r2SCAN predicts that ReRu3Co2 (Amm2, No. 38) has a volume per atom of 12.6 Å^3/atom.
HSE06 predicts that Rb4PmAc3O8 (R-3m, No. 166) (remark: 4f levels left out) has a computed energy band gap of 4.29 eV.
r2SCAN gives ScAu8Zn2 (C2/m, No. 12) an occupation n_3d per Sc atom of 1.9, an occupied Sc 3d band center relative to the Fermi level of -3.08 eV, an occupation n_5d per Au atom of 9.7, an occupied Au 5d band center relative to the Fermi level of -4.89 eV, an occupation n_3d per Zn atom of 10 and an occupied Zn 3d band center relative to the Fermi level of -7.83 eV.
r2SCAN predicts that NaSr3Y(PO4)3F (P-3, No. 147) has an E_form of -3.20 eV/atom.